Ti<sub>12</sub>Cs<sub>23</sub>O<sub>35</sub> (No. 8) by r2SCAN+U → shear elastic modulus 13 GPa, Young's modulus of elasticity 33 GPa
Zr<sub>3</sub>O (No. 155) by DFT-r2SCAN → orientation-averaged linear CTE (100 K) 3.7 ×10⁻⁶ K⁻¹, orientation-averaged linear CTE (200 K) 6.1 ×10⁻⁶ K⁻¹, orientation-averaged linear CTE (300 K) 7.1 ×10⁻⁶ K⁻¹, orientation-averaged linear CTE (400 K) 7.6 ×10⁻⁶ K⁻¹, orientation-averaged linear CTE (500 K) 7.8 ×10⁻⁶ K⁻¹, orientation-averaged linear CTE (700 K) 8.1 ×10⁻⁶ K⁻¹